Calculated properties

LDA predicts that ordered Cd0.5Zn0.5BeS2 in P3m1 has a conventional cell volume of 138.3 Å³ and a number of atoms in the cell of 8.

r2SCAN predicts that RbLi2ScP2 in P-3m1 has a unit cell volume of 125.1 Å³ and a number of atoms in the cell of 6.

PBE+D3(BJ) predicts that Mo2Nb2Se7Te in Pm has a unit cell volume of 251.8 Å³ and a number of formula units Z of 1.

r2SCAN predicts that Sn3C3Pb2 in R3m has a unit cell volume (hexagonal axes, Z = 3) of 527.6 Å³ and a volume per atom of 21.98 Å³.

SevenNet-l3i5 (machine-learned potential) gives PtTiGe in P-6m2 a cell volume V of 48.10 Å³, a number of atoms in the cell of 3 and a volume per atom of 16.03 Å³.

PBEsol predicts that In6ZrCe in P4/mmm has a unit cell volume (8 atoms) of 185.0 Å³.

PET-OMat-S (machine-learned potential) gives ordered Sn0.2Si0.8C in P3m1 a volume of the conventional unit cell (10 atoms) of 116.1 Å³.

r2SCAN gives Hg2In30O46(O2) in P1 a cell volume (Z = 1) of 1059 Å³ and a volume per atom of 13.24 Å³.

PET-OMAD-S (machine-learned potential) predicts that ZrSiC2 in Pm has a unit-cell volume of 248.2 Å³, a number of atoms in the cell of 20 and a volume per atom of 12.41 Å³.

r2SCAN gives ZnAuYLa in P4mm a unit cell volume of 98.45 Å³, a number of atoms in the cell of 4 and a volume per atom of 24.61 Å³.

r2SCAN+rVV10 gives CoTaGe in P4/nmm a volume of the conventional unit cell of 83.07 Å³ and a number of atoms in the cell of 6.

r2SCAN gives Al2AgLiSe4 in I-42m a volume of the conventional unit cell of 380.9 Å³ and a number of formula units Z of 2.